Calculated properties

| crystal | symmetry | case | functional | remark | result | experiment |
|---|---|---|---|---|---|---|
| MgMnV2O6 | C2/c | - | HSE06 hybrid DFT | - | largest magnitude of the magnetisation integrated over one Mn-centred atomic sphere 4.14 μ_B; largest magnitude of the magnetisation integrated over one V-centred atomic sphere 0.81 μ_B | - |
| monoclinic GeS2(001)/trigonal CaMg2As2(10-11) | - | - | r2SCAN+rVV10 with HSE06 band edges | - | hole barrier from GeS2 into CaMg2As2 -2.99 eV; electron barrier from CaMg2As2 into GeS2 -1.37 eV | - |
| Pb2OF2 | P4_2/nmc | negative charge carriers (e⁻) | r2SCAN with spin–orbit coupling | - | thermoelectric power at 600 K and a carrier density of 1e+18 cm⁻³ -524 μV K⁻¹; thermoelectric power at 600 K and a carrier density of 1e+19 cm⁻³ -327 μV K⁻¹; thermoelectric power at 600 K and a carrier density of 1e+20 cm⁻³ -148 μV K⁻¹; thermoelectric power at 600 K and a carrier density of 1e+21 cm⁻³ -42 μV K⁻¹ | - |
| Tl2PbHgCl6 | R3 | - | r2SCAN+rVV10 | - | hole effective mass in the ab plane 0.79 m_e; mh* along c 0.89 m_e | - |
| silver(I) tungstate (Ag2WO4) | Pnnm | - | MPB, on r2SCAN with the gap of HSE06 | - | lower wavelength bound of a waveguide's anomalous-dispersion regime 698 nm | - |
| Sc2HfRu3 | P-3m1 | neutral Ru vacancy defect (next to 4 Hf and 4 Sc), 36-atom host supercell, chemical potentials taken from the elemental phases | r2SCAN meta-GGA | - | E_form 2.22 eV | - |
| PrAu2Si2 | I4/mmm | - | r2SCAN meta-GGA | - | C11 191 GPa; C12 60.4 GPa; C13 98.7 GPa; C33 199 GPa; C44 73.9 GPa; C66 37.6 GPa | - |
| Mg6GaAl2 | C2/c | - | r2SCAN meta-GGA | - | DOS(EF) 0.37 per eV per atom | - |
| C2H6BaN8O4 | C2/c | - | r2SCAN+rVV10 | - | C44 12.2 GPa; C55 24.6 GPa; C66 9.9 GPa; C15 13.7 GPa; C25 -0.7 GPa; C35 -1.6 GPa | - |
| Ca2PtCu3Sn4 | P-4m2 | - | r2SCAN meta-GGA | - | DOS at the Fermi level (SOC included) 0.41 per eV per atom | - |
| GeF3 | R-3 | - | r2SCAN meta-GGA | - | bulk modulus B0 21 GPa | - |
| HfCo2Sn | P4_2/mmc | - | r2SCAN meta-GGA | doubtful | total magnetic moment per atom 0.50 μB per atom | HfCo2Sn (Fm-3m): saturation moment per atom = 0.388 μB (at 4.2 or 5 K) |
| Gd3GaO | Pm-3m | - | MACE-MPA-0 (machine-learned potential) | not the ground state | bulk modulus B0 88 GPa | - |
| K4BeP2 | R-3m | - | r2SCAN+rVV10 and r2SCAN | - | strongest infrared line wavenumber 878 1/cm; intensity of the strongest IR band 769 km/mol; total integrated IR intensity 1712 km/mol; highest polar LO phonon frequency 900 1/cm | - |
| CaBe(PO4)F | P21/c | - | r2SCAN meta-GGA | - | bulk modulus B 92.0 GPa | - |
| BaHgCr2O8 | R-3 | - | r2SCAN meta-GGA | - | m*_DOS (electrons) 9.7 m_e; effective density of states for electrons at T = 300 K 7.5e+20 cm⁻³; energy offset of the second conduction band from the first 0.29 eV; hole effective mass 4.7 m_e; density-of-states mass md* for holes 13 m_e; Nv at 300 K 1.2e+21 cm⁻³ | - |
| MnC2O6 | R-3 | - | r2SCAN+rVV10 | - | length of lattice vector a 4.541 Å; cell parameter along the c axis 15.03 Å; mass density 3.247 g/cm³; average nearest-neighbor distance 1.349 Å; average spacing between adjacent layers 5.011 Å | - |
| Tl3La3US8 | R-3m | - | r2SCAN+rVV10 | - | volume 30.2 Å3/atom | - |
| Y(SeO3)F | P2_1/m | - | r2SCAN shifted to the HSE06 gap | - | long-wavelength refractive index 1.69; high-frequency relative permittivity 2.87; refractive index at a wavelength of 589 nm 1.72; long-wavelength birefringence 0.182; Δn(589 nm) 0.196; Abbe number 44 | - |
| Tl3Y2NpS6 | C2/m | - | r2SCAN+rVV10 | - | total magnetic moment per atom 0.00 μB per atom | - |
| Al2C | P-3m1 | - | GGA-PBEsol | - | room-temperature resistivity 12.6 μΩ cm | - |
| PbGa2O5 | Cmcm | - | HSE06 hybrid DFT | - | calculated bandgap 2.19 eV | - |
| C28H26Mn2N4O10 | P-1 | - | r2SCAN+rVV10 | - | Weiss temperature θW 1.1 K | - |
| Sc2ZnCoGa4 | Amm2 | - | GGA-PBEsol | - | average DOS within approximately ±0.2 eV of the Fermi level 0.393 states/eV per atom | - |
| 8H-silicon carbide | - | (10-10) slab, terminated by SiC (out of Si3C3) over Si2C2 (out of Si3C3) and Si2C2, from the bulk band edges | r2SCAN meta-GGA | - | surface electron affinity 3.84 eV | SiC (4H, P63mc): surface electron affinity = 3.5 eV (300 K) |
| P3221 SiO2(10-10) on monolayer MoS2 | - | - | r2SCAN+rVV10 | this method missed its lab check | film's through-thickness static dielectric constant κ 4.63 | - |
| type-I clathrate K4Si23 | - | - | r2SCAN+D4 | - | P-wave velocity 8.15 km/s; shear sound velocity 4.96 km/s; Debye temp. 601 K | Debye temperature = 577 K (type-I clathrate) |
| Y2WRu5B2 | P4/mbm | - | r2SCAN meta-GGA | - | interband ε2 at 0.5 eV 40; interband ε2 at 0.75 eV 32; interband ε2 at 1 eV 25; interband ε2 at 1.25 eV 18; interband ε2 at 1.5 eV 23; interband ε2 at 2 eV 26 | - |
| Pr2Co3RuGe4 | P-4m2 | - | r2SCAN meta-GGA | 4f moments left out | total magnetic moment per atom 0.00 μB per atom | - |
| Ag2TiF6 | P42/mnm | Ga on Ti's site, in the growth that favours it most | r2SCAN with HSE06 band edges | further charges may be stable | defect formation energy with EF halfway between the VBM and CBM -0.41 eV | - |
| BaTe2O6 | Cmcm | O-site N, multiplicity 4, Wyckoff letter c, fractional position 0, 0.95, 0.25 | r2SCAN with HSE06 band edges | - | E_ZPL (electron capture, initial charge 0) 2.27 eV; dFC (electron capture, initial charge state 0) 1.02 eV; ⟨ħω⟩ (e⁻ capture, initial q = 0) 59 meV; lower bound to the Huang-Rhys S factor for electron capture at a centre in charge state 0 17.3; classical energy barrier to non-radiative electron capture by the defect in charge state 0 0.39 eV; emission peak energy for radiative electron capture in charge state 0 1.25 eV | - |
| perrhenyl fluoride (ReO3F) | P2/c | for T = 300 K | r2SCAN+rVV10 | - | 50% thermal conductivity accumulation frequency 36 1/cm; 90% thermal conductivity accumulation frequency 649 1/cm | - |